Calculated properties

Within r2SCAN+rVV10, MgAl₂Te₄ in I4̄, #82 is found to have a distance to the next valence band of 0.00 eV.
Ba₆Bi₂Al₁₂O₂₇ in R3, #146 was studied in r²SCAN, where its distance to the next valence band equals 0.29 eV.
C₆H₁₂Cl₆N₈O₂P₆ in P1̄, #2 was studied in r2SCAN+rVV10, where its distance to the next valence band equals 0.00 eV.
Within r2SCAN+rVV10, AsSBr in P2₁/c, #14 is found to have a distance to the next valence band of 0.15 eV.
Ca4H5Si3B5O20 in P1 was studied in r²SCAN, where its distance to the next valence band equals 0.07 eV.
Ba3H5Cl in Cmcm was studied in r²SCAN, where its distance to the next valence band equals 0.33 eV.
Within r²SCAN, Li₆FeH₈ in Fm3̄m, #225 is found to have a distance to the next valence band of 0.08 eV.
NaBeZnAs2 in C2/m was studied in r²SCAN, where its distance to the next valence band equals 0.80 eV.
Within r²SCAN, Ba2As6O11 in P-1 is found to have a distance to the next valence band of 0.00 eV.
Within r2SCAN+rVV10, Cs₃Tl₂I₃Br₂ in I4/mmm, #139 is found to have a distance to the next valence band of 0.00 eV.
C2H8I3NSn in Pna21 was studied in r2SCAN+rVV10, where its distance to the next valence band equals 0.16 eV.
Within r2SCAN+rVV10, C22H17P in P21 is found to have a distance to the next valence band of 0.00 eV.
Within r2SCAN+rVV10, Cs4Na2BiP in P-6m2 is found to have a distance to the next valence band of 0.00 eV.
Rb₃I₂Br in Immm, #71 was studied in r2SCAN+rVV10, where its distance to the next valence band equals 0.00 eV.
NaAuI2 in R-3m was studied in r2SCAN+rVV10, where its distance to the next valence band equals 0.00 eV.
Within r2SCAN+rVV10, Tl₂ZnGeTe₄ in I4̄2m, #121 is found to have a distance to the next valence band of 0.50 eV.
Y₂SbH₃ in C2/m, #12 was studied in r²SCAN, where its distance to the next valence band equals 0.30 eV.
Al₂SnS₄ in Cccm, #66 was studied in r²SCAN, where its distance to the next valence band equals 0.60 eV.
LiMgPaS₄ in Imma, #74 was studied in r²SCAN, where its distance to the next valence band equals 0.07 eV.
Within r2SCAN+rVV10, Ba₅Cu₂S₆ in Pbam, #55 is found to have a distance to the next valence band of 0.00 eV.
Bi₂B₈O₁₅ in P1̄, #2 was studied in r²SCAN, where its distance to the next valence band equals 0.20 eV.
Within r²SCAN, Na₂(OH)Cl in P2₁/m, #11 is found to have a distance to the next valence band of 0.04 eV.
3R-MoTe2 in R3m was studied in r2SCAN+rVV10, where its distance to the next valence band equals 1.05 eV.
Within r²SCAN, AuIn₃O₆ in P1̄, #2 is found to have a distance to the next valence band of 0.16 eV.